First-principles data

barium gallium fluoride (BaGaF5) (space group P212121), temperature: 300 K by r2SCAN -> a-axis lattice thermal conductivity 1.2 W/(m K), LTC along the b-axis 1.3 W/(m K), phonon thermal conductivity parallel to c 1.3 W/(m K)
Sr6Se5S (space group C2/m), temperature: 600 K by r2SCAN+rVV10 -> a-axis lattice thermal conductivity 4.5 W/(m K), LTC along the b-axis 4.2 W/(m K), phonon thermal conductivity parallel to c 4.5 W/(m K)